Within r2SCAN+rVV10, a tantalum (110) coating on Ta-ended ε-Fe2N-structured ditantalum nitride (10−11) is found to have an ideal work of separation of 4.63 J m⁻², a work of adhesion Wad (at most 2γ_metal) of 4.63 J m⁻², a Young–Dupré contact angle of 52 ° and an interlayer distance at the interface of 1.77 Å. Within r2SCAN+rVV10, a film of cubic zinc sulfide (110) on tellurium (10-10) is found to have an ideal work of separation of 0.22 J m⁻², a closest atomic contact across the interface of 2.89 Å and an interface dipole of 0.46 eV. Within r2SCAN+rVV10, a film of β-W (110) on Ti3AlC (110) is found to have an ideal work of separation of 5.18 J m⁻², a closest atomic contact across the interface of 2.56 Å and a work function difference (W minus Ti3AlC) of 1.41 eV. Within r2SCAN+rVV10, a film of PdCu3 (100) on tantalum oxynitride (100) (remark: this method failed a lab check: work of separation) is found to have an ideal work of separation of 1.62 J m⁻². Within r2SCAN+rVV10, a silver (111) coating on X2 oxyorthosilicate-structured yttrium orthosilicate (001) (remark: this method failed a lab check: a work of adhesion's change between two substrates) is found to have an ideal work of separation of 0.73 J m⁻², a work of adhesion Wad (at most 2γ_metal) of 0.73 J m⁻² and a Young–Dupré contact angle of 114 °. Within r2SCAN+rVV10, a film of silver aluminum telluride (110) on cadmium tin arsenide (110) is found to have a work of separation W_sep of 1.08 J m⁻², a minimum atom–atom separation across the interface of 2.42 Å and an interface dipole of 0.05 eV. Within r2SCAN+rVV10, Fm-3m SrS(100) on Ia-3 Sc2O3(100) is found to have an ideal work of separation of 1.27 J m⁻², a closest atomic contact across the interface of 2.36 Å and an interface dipole of 0.862 eV. Within r2SCAN+rVV10, a ruthenium aluminide (110) coating on zirconia (101) (tetragonal zirconia type) (remark: this method failed a lab check: a work of adhesion's change between two substrates) is found to have an ideal work of separation of 1.51 J m⁻², a work of adhesion Wad (at most 2γ_metal) of 1.51 J m⁻² and a Young–Dupré contact angle of 116 °. Ag(111) on Mo2N(100) (anti-anatase structure) was studied in r2SCAN+rVV10, where its ideal work of separation equals 2.27 J m⁻², its work of adhesion Wad (at most 2γ_metal) equals 2.27 J m⁻², its Young–Dupré contact angle equals 33.3 ° and its interlayer distance at the interface equals 2.46 Å. Within r2SCAN+rVV10, a film of Co2MnAl (100) on InGaN2 (100) [wurtzite (11-20)] (remark: this method failed a lab check: work of separation) is found to have an ideal work of separation of 2.44 J m⁻². a film of Lu2WO6 (100) on BiGaO3 (001) was studied in r2SCAN+rVV10, where its ideal work of separation equals 1.51 J m⁻², its closest atomic contact across the interface equals 1.88 Å and its interface dipole equals -0.61 eV. Within r2SCAN+rVV10, a film of Ag2BaGeS4 (110) on cubic hafnium oxide (111) is found to have an ideal work of separation of 0.55 J m⁻², a closest atomic contact across the interface of 2.25 Å and an interface dipole of -0.23 eV. Fm-3m NaCl(110) on I41/a SrAu2O4(110) was studied in r2SCAN+rVV10, where its ideal work of separation equals 0.780 J m⁻², its closest atomic contact across the interface equals 2.16 Å and its interface dipole equals -0.225 eV. a film of hafnium monosilicide (110) on cubic tantalum nitride (100) was studied in r2SCAN+rVV10, where its ideal work of separation equals 2.29 J m⁻², its closest atomic contact across the interface equals 2.11 Å and its work function difference (HfSi minus TaN) equals 0.800 eV. Within r2SCAN+rVV10, a film of CZTSe (100) on strontium titanate (100) is found to have an ideal work of separation of 0.341 J m⁻², a closest atomic contact across the interface of 2.82 Å and an interface dipole of -0.785 eV. a film of AgCd2GaS4 (100) on lithium iodide (100) was studied in r2SCAN+rVV10, where its ideal work of separation equals 0.26 J m⁻², its closest atomic contact across the interface equals 2.39 Å and its interface dipole equals 0.89 eV.